DFT results

Tl3Ce2NpSe6 (space group C2/m) by r2SCAN+rVV10 shifted to the HSE06 gap → n(0) 2.52, ε∞ 6.37, refractive index at a wavelength of 589 nm 2.68, long-wavelength birefringence 0.050, double refraction for 589 nm light 0.097, absorption threshold for vertical transitions at α = 1 μm⁻¹ 2.55 eV
C7H5Cl2O2Re (space group P21/m) by r2SCAN+rVV10 shifted to the HSE06 gap → n(0) 1.93, ε∞ 3.72, refractive index at a wavelength of 589 nm 1.99, long-wavelength birefringence 0.140, double refraction for 589 nm light 0.158, Abbe value 20
KIrBeH6 (space group P312) by r2SCAN shifted to the HSE06 gap → n(0) 1.94, ε∞ 3.78, refractive index at a wavelength of 589 nm 1.99, long-wavelength birefringence 0.170, double refraction for 589 nm light 0.196, Abbe value 27
C15H19NO4 (space group P-1) by r2SCAN+rVV10 shifted to the HSE06 gap → n(0) 1.72, ε∞ 2.95, refractive index at a wavelength of 589 nm 1.75, long-wavelength birefringence 0.251, double refraction for 589 nm light 0.289, Abbe value 27